First-principles data

TiCr2 (space group Fd-3m), (331) surface, no spin by DFT-r2SCAN => work function φ 3.79 eV